Calculated properties

## Na2 O7 P2 Zn1 (No. 136)
r²SCAN results
bulk modulus: 58 GPa

## β-Bi₂Ti₄O₁₁
r²SCAN results
bulk modulus: 140 GPa

## I2 K4 O9 (No. 194)
r²SCAN results
bulk modulus: 34 GPa